Calculated properties

With GFN1-xTB (tight binding), we obtain for Mo2Nb2S5Se [Pm] a volume of the unit cell of 174.2 Å³ and a number of formula units Z of 1. Calculations on LiIn2AlF6 [Fm-3m] with r2SCAN yield a volume of the unit cell (40 atoms) of 535.2 Å³ and a volume per atom of 13.38 Å³. Calculations on CN2OZr4 [Cmmm] with HSE06 yield a volume of the unit cell of 195.0 Å³ and a number of formula units Z of 2. Calculations on hcp Zn with PBEsol yield a volume of the unit cell (2 atoms) of 28.33 Å³ and a volume per atom of 14.17 Å³. With PBE, we obtain for Ruddlesden-Popper Sr2TiO4 [I4/mmm] a volume of the unit cell of 194.5 Å³ and a number of atoms in the cell of 14. With r2SCAN, we obtain for MnNi5Zn6 [Immm] a volume of the unit cell of 287.2 Å³, a number of atoms in the cell of 24 and a volume per atom of 11.97 Å³. With r2SCAN, we obtain for Cu2GaScSe4 [I-42m] a volume of the unit cell of 367.3 Å³ and a number of formula units Z of 2. Calculations on PbPt2O3 [Cmmm] with LDA yield a volume of the unit cell (Z = 2) of 174.5 Å³ and a volume per atom of 14.54 Å³. With r2SCAN, we obtain for MgTe [F-43m] a volume of the unit cell of 269.6 Å³ and a number of atoms in the cell of 8. Calculations on SSb6Se3Te5 [Cm] with r2SCAN+D3(BJ) yield a volume of the unit cell of 903.4 Å³ and a number of formula units Z of 2. With LDA, we obtain for CaMg2O4Zn [Pmm2] a volume of the unit cell (8 atoms) of 81.03 Å³. With MACE-MPA-0 (machine-learned potential), we obtain for BaLaO6Ti2 [P4/mmm] a volume of the unit cell (Z = 1) of 127.7 Å³. Calculations on C6H2F4O2 [P2_1/c] with r2SCAN+D3(BJ) (remark: doubtful) yield a volume of the unit cell of 290.8 Å³ and a number of formula units Z of 2. Calculations on Cd3MgS2Se2 [P3m1] with RPBE yield a volume of the unit cell (8 atoms) of 224.4 Å³ and a volume per atom of 28.05 Å³. Calculations on Cr8B [I4/mmm] with r2SCAN yield a volume of the unit cell of 227.0 Å³, a number of formula units Z of 2 and a volume per atom of 12.61 Å³. Calculations on Cl8CuK2U [P2/m] with r2SCAN+U yield a volume of the unit cell of 390.5 Å³ and a number of atoms in the cell of 12. Calculations on As2Cu2Ti [P-3m1] with r2SCAN+rVV10 yield a volume of the unit cell (Z = 1) of 78.65 Å³. Calculations on KAsSe2 [Cc] with BEEF-vdW yield a volume of the unit cell of 1100 Å³ and a number of atoms in the cell of 32. With PBEsol, we obtain for As2Mg3O2Pb2 [I4/mmm] a volume of the unit cell of 328.5 Å³, a number of atoms in the cell of 18 and a volume per atom of 18.25 Å³. With r2SCAN+rVV10, we obtain for AgCdAlTe3 [I-42d] a volume of the unit cell of 1518 Å³ and a number of atoms in the cell of 48. With MACE-MPA-0+D3(BJ) (machine-learned potential), we obtain for N4Si2Zr [P2_1/m] a volume of the unit cell of 172.8 Å³ and a number of formula units Z of 2. With r2SCAN, we obtain for Ca2F2Te [Fmmm] a volume of the unit cell (Z = 4) of 390.0 Å³. Calculations on Au3Ag3Sn2 [P-6m2] with PBEsol yield a volume of the unit cell of 147.2 Å³ and a number of formula units Z of 1. With PBEsol, we obtain for Al2CNTi4 [P-3m1] a volume of the unit cell (8 atoms) of 106.0 Å³. With HSEsol, we obtain for InGa4Sb2P3 [Cm] a volume of the unit cell (20 atoms) of 477.3 Å³ and a volume per atom of 23.87 Å³. With PBE, we obtain for Na3Pb2 [C2/m] a volume of the unit cell of 320.5 Å³, a number of atoms in the cell of 10 and a volume per atom of 32.05 Å³. With PBEsol, we obtain for Li6NbO8Ta [Pm] a volume of the unit cell of 178.0 Å³ and a number of formula units Z of 1. Calculations on Ba2CaO9Ti3 [P4/mmm] with rigid-ion Morse (force field) yield a volume of the unit cell of 185.3 Å³ and a number of atoms in the cell of 15. With PBE+U, we obtain for Ag2CrNiO4 [C2/c] a volume of the unit cell (32 atoms) of 393.0 Å³. Calculations on CuSe7SnY3 [P6_3] with r2SCAN yield a volume of the unit cell (24 atoms) of 587.5 Å³. Calculations on InMn [P4/mmm] with TM yield a volume of the unit cell (Z = 1) of 33.00 Å³. With PBEsol, we obtain for B2Te5 [I4/m] a volume of the unit cell of 355.9 Å³ and a number of formula units Z of 2.